First-principles data

KN3 in Pa-3 by r2SCAN+rVV10 => cell volume 298.4 Å³, number of atoms in the cell 16, volume per atom 18.65 Å³
NaGeBr3 in Cc by r2SCAN+rVV10 => cell volume (20 atoms) 601.2 Å³
Sn3Se3S2Te in P1 by r2SCAN+rVV10 => cell volume (9 atoms) 238.4 Å³
Ni2LaGeSb in P4/nmm by r²SCAN => cell volume 185.9 Å³, number of formula units Z 2